CuAlF6 (R-3) by DFT-HSE06 → magnetic moment per formula unit 2.0 μB
HfO(C4O4) (P4/m) by r2SCAN+rVV10 → net moment 0.00 μB/formula unit
LiTmS2 (R-3m) by DFT-PBE (remark: 4f moments left out) → total magnetic moment 0.00 μB/formula unit
LiFeTiO4 (Imma) by r2SCANh → net magnetic moment 0.00 μB/formula unit
LiRhF6 (R-3) by DFT-PBE (remark: other calculations of this phase find no net moment) → total magnetic moment 2.0 μB per formula unit
Ta4FeS8 (F-43m) by WC (remark: another spin order may be lower) → net moment per formula unit 4.14 μB
Hf8Co2MgAg (I4/mmm) by DFT-PBEsol (remark: another spin order may be lower) → magnetic moment 0.63 μB per formula unit
Tl4GeSe4 (P-421c) by DFT-HSE06 → total spin moment per formula unit 0.00 μB
HfZr (Pmma) by DFT-r2SCAN → magnetic moment per formula unit 0.00 μB
Mn23FeO32 (P-1) by r2SCAN+U → total spin moment 19.00 μB/formula unit
Be3SeS2 (Cc) by DFT-HSE06 → total spin moment 0.00 μB/formula unit
NiGaSi2O6 (R3) by optB86b-vdW+SOC (remark: another spin order may be lower) → net moment 1.15 μB/formula unit
BaPtMnGa (Cm) by DFT-r2SCAN (remark: another spin order may be lower) → magnetic moment 4.00 μB per formula unit
BaSr2GeI2 (C2/m) by r2SCAN+rVV10 → magnetic moment 0.00 μB per formula unit
CsPbSi2O4Cl (P-3m1) by DFT-r2SCAN → magnetic moment 0.00 μB/formula unit
CrAu14Ge (Amm2) by DFT-r2SCAN → total spin moment per formula unit 0.00 μB